DFT results

## Ca3PaPu2N6 in C2/m
r2SCAN results
average Bader volume of Ca: 12.5 Å³
average Bader volume of Pa: 16.7 Å³
average Bader volume of Pu: 17.5 Å³
average Bader volume of N: 15.9 Å³

## BeHg4S4Te in R3m
HSE06 results
remark: without LO-TO splitting
highest Γ-point phonon frequency: 621 cm⁻¹

## InSe/W0.5Mo0.5S2 van der Waals heterostructure
HSE06 with r²SCAN's spin-orbit shift results
computed bandgap of W0.5Mo0.5S2: 2.05 eV
computed bandgap of InSe: 2.39 eV

## CuGePSe in R3m, +0.75% biaxial strain in the (10-10) plane
SevenNet-l3i5 (machine-learned potential) results
atomic volume: 21.1 Å³ per atom

## Cu4O(AsO4)2 in Pnma
r2SCAN results
total magnetic moment per atom: 0.00 μB per atom

## tetragonal ordered KCaAs0.5P0.5 in #115
HSEsol+SOC results
computed E_g (direct): 1.938 eV

## InGa2AlO6 in C2/c, electrons
r²SCAN+SOC results
thermopower at 900 K for a doping level of 1e+18 cm⁻³: -479 μV/K
thermopower at 900 K for a doping level of 1e+19 cm⁻³: -284 μV/K
thermopower at 900 K for a doping level of 1e+20 cm⁻³: -115 μV/K

## tetragonal ordered CdSn0.5Si0.5As2 in #121
r²SCAN+rVV10 results
r.m.s. amplitude of thermal vibration of As along the c-axis at T = 298 K: 0.101 Å
rms displacement of As perpendicular to c at 298 K: 0.109 Å

## trigonal RhGeSbO6 in #163
r²SCAN shifted to the HSE06 gap results
refractive index in the long-wavelength limit: 2.23
electronic contribution to the dielectric constant: 4.97
refractive index n (λ = 589 nm): 2.32
long-wavelength birefringence: 0.048
Δn at 589 nm: 0.036
Abbe value: 16

## orthorhombic CoRuRh2 in #47
r2SCAN results
total magnetic moment per atom: 0.00 μB per atom

## tetragonal Mg3TaPd12 in #123
r2SCAN results
DOS at the Fermi level: 0.82 per eV per atom

## monoclinic FrCrP2S7 in #5
r²SCAN+rVV10 results
hole mass m_h at 15 degrees from [101]: 3.6 mₑ
hole mass m_h at 2 degrees from [10−1]: 6.0 mₑ
effective hole mass parallel to b: 8.3 mₑ

## Sr2PbSnO6 in P21/c, at 12 GPa
HSE06 results
softest optical mode frequency at q = 0 (negative if unstable): 90.00 cm⁻¹

## orthorhombic CsTmMnTe3 in #63
r²SCAN+rVV10 results
avg. Bader charge (Cs): 0.78 e
avg. Bader charge (Tm): 1.80 e
avg. Bader charge (Mn): 0.89 e
avg. Bader charge (Te): -1.15 e

## monoclinic CuGaTeS in #9, F-for-Te substitution (FTe), in the growth environment that most promotes this defect
r²SCAN with HSE06 band edges results
E_form (E_F at midgap): 1.68 eV

## tetragonal Ba2MnPd3Sb4 in #115
HSE06 results
computed energy gap: 0.00 eV

## hexagonal Sc3Pd5Zn in #193
r2SCAN results
principal EFG component V_zz at the Sc site: 1.37 ×10²¹ V/m²
EFG asymmetry parameter η at the Sc site: 0.64
modulus of the scandium nuclear quadrupole coupling e²Qq/h: 7.28 MHz
highest pure quadrupole resonance frequency of scandium: 1.49 MHz
principal EFG component V_zz at the Zn site: 0.33 ×10²¹ V/m²
EFG asymmetry parameter η at the Zn site: 0.00

## CsPbSiO3F in P-6m2
PBEsol results
remark: without LO-TO splitting
highest Γ-point phonon frequency: 1106 cm⁻¹

## triclinic ZrWMoO7 in #1
r²SCAN+rVV10 results
ρ: 6.77 g cm⁻³
E_hull (compound itself excluded from the hull): 35 meV atom⁻¹
cohesion energy: 6.72 eV atom⁻¹
total DOS at the Fermi energy: 0.05 per eV per atom

## monoclinic Hf3ZrO in #8
r2SCAN results
avg. Bader charge (Hf): 0.30 e
avg. Bader charge (Zr): 0.59 e
avg. Bader charge (O): -1.50 e

## hexagonal Y3Sc2Ge3 in #193
r2SCAN results
n(Y 4d) per atom summed over filled states: 2.0
Y 4d-band center vs. E_F (occupied states): -1.73 eV
n(Sc 3d) per atom summed over filled states: 1.8
Sc 3d-band center vs. E_F (occupied states): -1.75 eV
n(Ge 4s) per atom summed over filled states: 1.4
Ge 4s-band center vs. E_F (occupied states): -8.46 eV

## monoclinic La4CoO8 in #15
r²SCAN+U results
average Bader volume of La: 17.9 Å³
average Bader volume of Co: 6.5 Å³
average Bader volume of O: 12.9 Å³

## tetragonal Sr2CuO2F2 in #139, at 300 kelvin
r2SCAN results
lattice thermal conductivity (k_L): 7.3 W m-1 K-1
isotope-pure lattice thermal conductivity (LTC): 7.3 W m-1 K-1
phonon thermal conductivity for a grain size of 100 nm: 5.1 W m-1 K-1
thermal diffusivity due to phonons: 2.9 mm²/s
volumetric heat capacity at constant volume: 2.54 MJ/(m³ K)
mode-heat-capacity-weighted average anharmonic linewidth as a percentage of frequency: 2.4

## orthorhombic Rb2Fe2O(AsO4)2 in #62
r²SCAN+U results
computed energy gap: 1.98 eV